| Compound | Space group | Functional | Result |
|---|---|---|---|
| Rh₃Sc₅ | P6₃/mcm, no. 193 | r²SCAN | energy above hull 42 meV/atom; cohesive energy 5.34 eV/atom; states at Fermi level 0.95 per eV per atom; unenhanced Sommerfeld coefficient 17.92 mJ/(mol K²); density 5.89 g/cm³ |
| BGaO₄Pb | Pnma, no. 62 | r²SCAN | isochoric heat capacity (50 K) 24.5 J/(mol K); isochoric heat capacity (100 K) 53.9 J/(mol K); isochoric heat capacity (200 K) 94.5 J/(mol K); isochoric heat capacity (298 K) 119.7 J/(mol K); isochoric heat capacity (600 K) 152.6 J/(mol K); isochoric heat capacity (1000 K) 165.9 J/(mol K) |
| Cu₂Se₄Si | I4̄2m, no. 121 | PBEsol+DMFT | electronic heat capacity coefficient γ 13.097 mJ/(mol K²) |
| AlTi₂Zr | Cmcm, no. 63 | r²SCAN | energy above hull 23 meV/atom; cohesive energy 4.94 eV/atom; states at Fermi level 0.44 per eV per atom; unenhanced Sommerfeld coefficient 4.16 mJ/(mol K²); density 4.88 g/cm³ |